TbNaO2 (I4_1/amd) by DFT-r2SCAN => vibrational entropy (50 K) 7.2 J/(mol K), vibrational entropy (100 K) 25.2 J/(mol K), vibrational entropy (200 K) 63.2 J/(mol K), vibrational entropy (298 K) 94.4 J/(mol K), vibrational entropy (600 K) 158.0 J/(mol K), vibrational entropy (1000 K) 207.6 J/(mol K)
Sn3Ca5Sr2N2 (Cmmm) by DFT-r2SCAN => energy above hull 6 meV/atom, cohesive energy 3.69 eV/atom, states at Fermi level 0.10 per eV per atom, unenhanced Sommerfeld coefficient 2.9 mJ/(mol K²), density 4.11 g/cm³, formation energy with spin-orbit coupling -0.907 eV/atom
VTa2Te6 (C2/m) by r2SCAN+rVV10 => energy above hull 27 meV/atom, cohesive energy 4.51 eV/atom, states at Fermi level 0.21 per eV per atom, unenhanced Sommerfeld coefficient 4.41 mJ/(mol K²), density 7.89 g/cm³, formation energy with spin-orbit coupling -0.440 eV/atom
GaMnCa2Se5 (Cmc2_1) by DFT-r2SCAN => energy above hull 75 meV/atom, cohesive energy 3.92 eV/atom, states at Fermi level 0.19 per eV per atom, unenhanced Sommerfeld coefficient 4.14 mJ/(mol K²), density 4.60 g/cm³
GaNi3La3 (Cmcm) by DFT-r2SCAN => energy above hull 18 meV/atom, cohesive energy 4.48 eV/atom, states at Fermi level 0.84 per eV per atom, unenhanced Sommerfeld coefficient 13.86 mJ/(mol K²), density 7.42 g/cm³
PaOIBr (R3m) by r2SCAN+rVV10 => energy above hull 2 meV/atom, cohesive energy 5.55 eV/atom, states at Fermi level 0.03 per eV per atom, unenhanced Sommerfeld coefficient 0.32 mJ/(mol K²), density 7.42 g/cm³, formation energy with spin-orbit coupling -2.388 eV/atom
Pd19Ge12 (C2) by DFT-r2SCAN => energy above hull 72 meV/atom, cohesive energy 4.43 eV/atom, states at Fermi level 0.32 per eV per atom, unenhanced Sommerfeld coefficient 23.6 mJ/(mol K²), density 9.78 g/cm³
MgGeP2 (I-42d) by DFT-r2SCAN => vibrational entropy (50 K) 7.6 J/(mol K), vibrational entropy (100 K) 27.2 J/(mol K), vibrational entropy (200 K) 68.0 J/(mol K), vibrational entropy (298 K) 100.4 J/(mol K), vibrational entropy (600 K) 164.8 J/(mol K), vibrational entropy (1000 K) 214.8 J/(mol K)
ordered CaSe0.5Te0.5 (P-6m2) by DFT-PBEsol => lowest optical phonon at the zone centre (negative if imaginary) 65.95 cm⁻¹, mean linear thermal expansion coefficient at 300 K 11.20 10⁻⁶/K, thermal expansion coefficient across the c axis at 300 K 9.300 10⁻⁶/K, thermal expansion coefficient along the c axis at 300 K 14.99 10⁻⁶/K, mean Grüneisen parameter at 300 K 1.015, heat capacity at constant pressure at 300 K 48.42 J/(mol K)
Al3TaTiHf2 (P6mm) by r2SCAN, harmonic, at constant volume => harmonic heat capacity at 298 K by r2SCAN 158.2 J/(mol K)
a-Zr0.29Y0.27Cu0.22Ti0.22 by DFT-r2SCAN (remark: a learned potential made the glass) => states at Fermi level 1.1 per eV per atom, bare Sommerfeld coefficient 3.0 ×10⁻⁴ k_B/K per atom
TiZr2N(010) surface (Immm), 8.1-Å-thick slab by PBEsol+DMFT => electronic heat capacity coefficient γ 10.804 mJ/(mol K²)
CuCdInS3 (Cm) by DFT-PBEsol => lowest optical phonon at the zone centre (negative if imaginary) 53.17 cm⁻¹, mean linear thermal expansion coefficient at 300 K 5.542 10⁻⁶/K, mean Grüneisen parameter at 300 K 0.673, heat capacity at constant pressure at 300 K 138.30 J/(mol K), entropy at 298.15 K 208.02 J/(mol K)
TaHfWMo (F-43m) by DFT-r2SCAN => lowest optical phonon at the zone centre (negative if imaginary) 155.2 cm⁻¹, mean linear thermal expansion coefficient at 300 K 6.560 10⁻⁶/K, mean Grüneisen parameter at 300 K 1.763, heat capacity at constant pressure at 300 K 100.16 J/(mol K), entropy at 298.15 K 151.04 J/(mol K)
Pt2TiO6 (P42/mnm) by first-order quasi-harmonic phonons in HSE06 (with r2SCAN's k-mesh correction) => mean linear thermal expansion at 300 K by HSE06 3.1 10⁻⁶/K, mean linear thermal expansion from 300 to 1000 K by HSE06 4.4 10⁻⁶/K, mean Grüneisen parameter at 300 K by HSE06 0.88, thermal pressure coefficient at 300 K by HSE06 2.39 MPa/K, Reuss bulk modulus at 300 K by HSE06 259.4 GPa, heat capacity at constant pressure at 300 K by HSE06 157.5 J/(mol K)
Fe2Y3B2N3 (I4/mmm) by PBEsol+DMFT => electronic heat capacity coefficient γ 23.49 mJ/(mol K²)